First-principles data

When Ta6VFe5 in Cmmm is calculated with DFT (r2SCAN), the ⟨V_Bader⟩(Ta) is 15.3 Å^3, the ⟨V_Bader⟩(V) is 11.9 Å^3 and the ⟨V_Bader⟩(Fe) is 14.2 Å^3.

When the point defect Dy_i in Dy2OS2 in Pnma, no. 62 is calculated with r²SCAN with HSE06 band edges, the ZPL (h⁺ capture at q = +2) is 2.12 eV, the reorganisation energy λ for hole capture by a centre of charge +2 is 0.48 eV, the mean phonon energy of the q → q + 1 hole-capture transition with q = +2 is 34 meV, the Huang–Rhys factor S (lower bound, hole capture, q = +2) is 14.2, the classical nonradiative hole-trapping barrier (defect charge +2 before capture) is 1.39 eV and the PL band maximum ħω_max for radiative capture of a VBM hole in charge state +2 is 1.64 eV.

When CuAgAu4 in Cmmm, no. 65 is calculated with DFT (r2SCAN), the ρλ product along the least favorable axis is 10.1 ×10⁻¹⁶ Ω m².

We ran DFT (LDA) on Cr3Si-type Mo3Si (-1.5% strain applied along the [001] axis) (remark: doubtful) and found that its N(E) within ~0.2 eV of EF is 0.495 states/eV per atom.

When Zn on Mg's site in Mg3ZnO4 in Cmmm (site 2a at 0 0 0) is calculated with r²SCAN with HSE06 band edges, the (+/0) donor level above the valence band is 0.80 eV and the (+/0) donor level below the conduction band is 4.49 eV.

When CdSnSbP in I212121, no. 24 (for T = 600 K) is calculated with r²SCAN+rVV10, the lattice thermal conductivity along the a axis is 2.3 W/m-K, the lattice thermal conductivity along the b axis is 2.8 W/m-K and the κL along c is 2.2 W/m-K.

We ran DFT (r2SCAN) on the WGe2 (103) surface in Pnma, no. 62 and found that its surface energy is 1.75 J/m^2.

When Lu2CoGe2 in C2/m, no. 12 is calculated with DFT (r2SCAN), the occupation n_4s per Ge atom is 1.3, the occupied Ge 4s band centre relative to EF is -9.12 eV, the occupation n_4p per Ge atom is 3.0 and the occupied Ge 4p band centre relative to EF is -3.14 eV.

When RuSi2 in P4/mmm, no. 123 is calculated with DFT-PBEsol, the calculated energy band gap is 0.00 eV.

When KLiSn2Te3 in P63/mmc is calculated with r²SCANh, the atomic volume is 32.8 A^3/atom.

We ran DFT (r2SCAN) on CuInZrSeS2 in Cmcm, no. 63 and found that its optical dielectric constant is 11.4, its ε_ionic is 55.6, its refractive index n is 3.38, its optical birefringence is 0.357, its optical reflectivity at photon energies below Eg is 0.296 and its high-frequency polarizability α∞ is 24.9 Å³ per formula unit.

We ran r²SCAN+U on Mn2SnF8 in C2/m and found that its second-order elastic constant C44 is 19.1 GPa, its second-order elastic constant C55 is 18.8 GPa, its second-order elastic constant C66 is 15.2 GPa, its second-order elastic constant C15 is -31.4 GPa, its second-order elastic constant C25 is -14.3 GPa and its second-order elastic constant C35 is -16.4 GPa.

When Mn5Si3-type Zr5Si3 (for T = 600 K) is calculated with DFT (r2SCAN) (remark: metallic, and in good metals electrons carry most of the heat; by r2SCAN, their part is 19 W/(m K) at 300 K; the lattice part leaves out scattering by electrons, so may be too high), the lattice thermal conductivity along the a axis is 5.7 W/m-K, the lattice thermal conductivity along the b axis is 5.7 W/m-K and the κL along c is 8.7 W/m-K.

When MnTa2F12 in R-3, no. 148 is calculated with r²SCAN+U+rVV10, the shear modulus is 14 GPa and the elastic modulus is 35 GPa.

We ran r²SCAN with HSE06 band edges on the point defect Te_Ge in MgGeTeO6 in P-31c, no. 163 (remark: further charges may be stable) and found that its number of unpaired electrons (q = +2) is 0.00, its number of unpaired electrons (q = +1) is 1 and its number of unpaired electrons (q = 0) is 0.00.

We ran DFT (r2SCAN) on the Sc5Ge4 (100) surface in Pnma, no. 62 (outermost layer Ge, subsurface 2 Sc and 2 Sc) and found that its work function is 3.70 eV.